Formula & Symmetry & Theory & Result \\
\hline
BiAgPt$_4$ & F$\bar{4}$3m, no. 216 & DFT-r2SCAN & 5d-projected local density of states at the Fermi level per eV per platinum atom 0.69; 4d-projected local density of states at the Fermi level per eV per silver atom 0.057; 6s-projected local density of states at the Fermi level per eV per bismuth atom 0.010; 6p-projected local density of states at the Fermi level per eV per bismuth atom 0.61 \\
In$_7$Cu$_2$Sr$_3$ & R$\bar{3}$m, no. 166 & DFT-r2SCAN & 4d-projected local density of states at the Fermi level per eV per strontium atom 0.45; 3d-projected local density of states at the Fermi level per eV per copper atom 0.075; 5s-projected local density of states at the Fermi level per eV per indium atom 0.069; 5p-projected local density of states at the Fermi level per eV per indium atom 0.37 \\